AgAs3K2Se6 (space group P21/c), H(i) center, at the defect's most favorable μ limit
functional: r²SCAN+rVV10 with HSE06 band edges
formation energy for EF in the middle of the band gap: 1.28 eV

trirutile Bi2MgO6, Cl(O) center, 4f site at (0.3, 0.3, 0), in equilibrium with the decomposition phases
functional: r²SCAN with HSE06 band edges
remark: further charges may be stable
formation energy for EF in the middle of the band gap: 1.79 eV

CaPt3O6 (space group Cmmm), Pt vacancy, site 2b at 0.5 0 0, in the growth that favours it most
functional: r²SCAN with HSE06 band edges
remark: further charges may be stable
formation energy for EF in the middle of the band gap: 1.85 eV

BaCu2SnS4 (barium copper tin sulfide) (space group P3121), Ba(Cu) center, at the defect's most favorable μ limit
functional: r²SCAN with HSE06 band edges
formation energy for EF in the middle of the band gap: 2.01 eV